Computed values

r²SCAN+rVV10 gives the Pt-Cu-Be compound PtCuBe2 in P4/mmm, No. 123 an intraband plasma frequency maximised over crystal directions of 6.95 eV and a plasma frequency anisotropy (ωp,max − ωp,min) of 0.68 eV.